Simulation summary

formula	space group	system	functional	remark	result
monoclinic Al₄RhIr	C2/m	(010) surface plane, slab thickness = 5.4 Å	optB88-vdW	doubtful	DOS within ~0.2 eV of EF 0.618 states/eV per atom
tetragonal MoGd₂O₆	I4₁/acd	-	DFT-r2SCAN	-	Gd RMS displacement per axis at 0 K 0.031 Å; Mo RMS displacement per axis at 0 K 0.038 Å; O RMS displacement per axis at 0 K 0.059 Å